| formula | space group | case | functional | remark | result |
|---|---|---|---|---|---|
| YBiO₄ | I4₁/a | hole carriers | HSE06 with spin–orbit coupling | - | maximum power factor per unit relaxation time (PF/τ) at room temperature 34 ×10¹⁰ W/(m K² s); maximum power factor per unit relaxation time (PF/τ) at 600 K 41 ×10¹⁰ W/(m K² s); maximum power factor per unit relaxation time (PF/τ) at 900 K 41 ×10¹⁰ W/(m K² s) |
| body-centered orthorhombic BeH₂ | - | hole carriers | HSE06 with spin–orbit coupling | - | maximum power factor per unit relaxation time (PF/τ) at room temperature 24 ×10¹⁰ W/(m K² s); maximum power factor per unit relaxation time (PF/τ) at 600 K 52 ×10¹⁰ W/(m K² s); maximum power factor per unit relaxation time (PF/τ) at 900 K 72 ×10¹⁰ W/(m K² s) |
| BaSr₃Ca₂Mo₂O₁₂ | R3m | n-type carriers | r2SCAN with spin–orbit coupling | - | maximum power factor per unit relaxation time (PF/τ) at room temperature 19 ×10¹⁰ W/(m K² s); maximum power factor per unit relaxation time (PF/τ) at 600 K 42 ×10¹⁰ W/(m K² s); maximum power factor per unit relaxation time (PF/τ) at 900 K 53 ×10¹⁰ W/(m K² s) |
| Bi₆WO₁₂ | R-3 | hole carriers | r2SCAN with spin–orbit coupling | - | maximum power factor per unit relaxation time (PF/τ) at room temperature 8.3 ×10¹⁰ W/(m K² s); maximum power factor per unit relaxation time (PF/τ) at 600 K 20 ×10¹⁰ W/(m K² s); maximum power factor per unit relaxation time (PF/τ) at 900 K 26 ×10¹⁰ W/(m K² s) |
| AgGa(SO₄)₂ | C2/m | hole carriers | HSE06 with spin–orbit coupling | The holes are so heavy that they may hop rather than move in bands, which the calculation assumes | maximum power factor per unit relaxation time (PF/τ) at room temperature 14 ×10¹⁰ W/(m K² s); maximum power factor per unit relaxation time (PF/τ) at 600 K 14 ×10¹⁰ W/(m K² s); maximum power factor per unit relaxation time (PF/τ) at 900 K 13 ×10¹⁰ W/(m K² s) |
| BaSb | P-62m | n-type carriers | HSE06 with spin–orbit coupling | - | (PF/τ)_max (300 K, abs(S) ≥ 100 μV/K) 10 ×10¹⁰ W/(m K² s); (PF/τ)_max (600 K, abs(S) ≥ 100 μV/K) 44 ×10¹⁰ W/(m K² s) |
| FeAs₂ | Pnnm | hole carriers | r2SCAN with spin–orbit coupling | The undoped crystal's own electrons and holes change the coefficient by 10 μV/K or more up to 10¹⁹ per cm³ at 600 K and up to 10²⁰ at 900 K, and the second set's often at heavier doping and lower temperature too. Those values, of which some even have their sign reversed, hang on the gap, and on giving electrons and holes the same relaxation time. r2SCAN usually makes a gap too narrow. HSE06 gives these bands a gap of 1.29 eV | maximum power factor per unit relaxation time (PF/τ) at room temperature 33 ×10¹⁰ W/(m K² s); maximum power factor per unit relaxation time (PF/τ) at 600 K 58 ×10¹⁰ W/(m K² s); maximum power factor per unit relaxation time (PF/τ) at 900 K 64 ×10¹⁰ W/(m K² s) |
| TiSnF₆ | C2/c | n-type carriers | r2SCAN with spin–orbit coupling | The electrons are so heavy that they may hop rather than move in bands, which the calculation assumes | maximum power factor per unit relaxation time (PF/τ) at room temperature 3.4 ×10¹⁰ W/(m K² s); maximum power factor per unit relaxation time (PF/τ) at 600 K 3.2 ×10¹⁰ W/(m K² s) |